First-principles data

orthorhombic iron(IV) fluoride (FeF4) (Cmmm) by rVV10 (remark: not the ground state) => unit cell volume 126.8 Å³, number of atoms in the cell 10, volume per atom 12.68 Å³
monoclinic elemental selenium (Se) (C2) by DFT-LDA (remark: doubtful: it relaxed to a cell whose proportions differ from the given one's by over 8%) => unit cell volume (6 atoms) 138.4 Å³, volume per atom 23.07 Å³
tetragonal TiWO5 (I4mm) by r2SCAN meta-GGA => conventional cell volume (14 atoms) 243.9 Å³
tetragonal Cs5Tl4I9 (I4/mmm) by DFT (PBE) => volume of the unit cell (Z = 2) 3024 Å³